1. Sn6Se2Te3S in C2: r²SCAN+SOC (remark: doubtful: the cells may differ in a second way, such as a distortion that only some of them made, so their differences needn't come from the stated change) cell volume 724.2 Å³, number of atoms in the cell 24
2. MgMnB₄ in Cmmm, orthorhombic: PBE cell volume 208.8 Å³, number of formula units Z 4, volume per atom 8.700 Å³
3. HgZnTe₂ in P3m1, trigonal: Stillinger-Weber (force field) cell volume 123.5 Å³, number of formula units Z 1
4. FeCoNi₆ in R-3m, rhombohedral: MEAM (force field) cell volume (hexagonal axes) 267.2 Å³, number of formula units Z 3
5. PtAg in Pm-3m: PET-OMat-S (machine-learned potential) cell volume (2 atoms) 33.29 Å³, volume per atom 16.65 Å³
6. half-Heusler ScPtSb: PBEsol cell volume 251.5 Å³, number of formula units Z 4
7. MnCoRuSb in F-43m: r2SCAN cell volume 228.5 Å³, number of formula units Z 4, volume per atom 14.28 Å³
8. Y₂Sc₂BiSe₃ in Cmmm, orthorhombic: BEEF-vdW cell volume 392.2 Å³, number of atoms in the cell 16
9. KAgO₂ in C2/c, monoclinic: MACE-MPA-0 (machine-learned potential) cell volume 334.5 Å³, number of formula units Z 4
10. LuCuS2 in P3m1: PBEsol cell volume (4 atoms) 75.11 Å³, volume per atom 18.78 Å³
11. rock-salt LaN in Fm-3m, cubic: r2SCAN cell volume 148.9 Å³, number of atoms in the cell 8
12. AgMnPuO₆ in P-31c, trigonal: r²SCAN+U cell volume (18 atoms) 230.9 Å³
13. AgAuTe in Cmcm, orthorhombic: r²SCAN+rVV10 cell volume 295.7 Å³, number of formula units Z 4
14. AuInPd₂ in P4mm, tetragonal: r²SCAN-L cell volume 69.92 Å³, number of formula units Z 1
15. Hg₂Be₄S₃Se₃ in P3m1, trigonal: SOGGA cell volume 225.1 Å³, number of formula units Z 1
16. B₂Se₂ClF in Amm2, orthorhombic: LDA cell volume 516.1 Å³, number of formula units Z 4, volume per atom 21.50 Å³
17. AlBP₂ in Cm, monoclinic: PET-OMAD-S (machine-learned potential) cell volume (16 atoms) 276.1 Å³
18. Co in Fm-3m, cubic: PBE cell volume (4 atoms) 43.57 Å³, volume per atom 10.89 Å³
19. CuIrGeS₄ in Imma, orthorhombic: PBEsol cell volume 477.7 Å³, number of formula units Z 4
20. Li₂ZnGeO₄ in Pc, monoclinic: r²SCAN+rVV10 cell volume 171.4 Å³, number of formula units Z 2
21. Hg₃PF₆ in P-31m, trigonal: r2SCAN cell volume (Z = 1) 161.4 Å³
22. HfTiC₂ in R-3m, rhombohedral: PET-MAD-S 1.6 (machine-learned potential) cell volume (hexagonal axes) 136.4 Å³, number of formula units Z 3
23. CsNiPtGe₂ in C2, monoclinic: r2SCAN cell volume (10 atoms) 257.3 Å³, volume per atom 25.73 Å³
24. NdAuAl in P63/mmc: PBEsol cell volume (6 atoms) 130.0 Å³, volume per atom 21.67 Å³
25. CaNb₂B₆ in P6/mmm, hexagonal: PBE cell volume (9 atoms) 90.54 Å³
26. MnRePt₆Ni in Fmm2, orthorhombic: PBEsol (remark: doubtful) cell volume 509.0 Å³, number of formula units Z 4
27. CoMoN2 in P63/mmc: r2SCAN cell volume 76.32 Å³, number of formula units Z 2
28. wurtzite GaP in P63mc: vdW-DF-C09 cell volume (4 atoms) 82.73 Å³
29. SnSiS₄ in I-4, tetragonal: PET-OMAD-S (machine-learned potential) cell volume 297.8 Å³, number of formula units Z 2, volume per atom 24.81 Å³
30. NaCl-type SrSe: PBE cell volume 249.5 Å³, number of formula units Z 4
31. 1T-SnSSe: SevenNet-0+D3(BJ) (machine-learned potential) cell volume (3 atoms) 69.71 Å³
32. Rh₄Ni₂In₂BC in I4/mmm, tetragonal: r2SCAN cell volume 260.4 Å³, number of formula units Z 2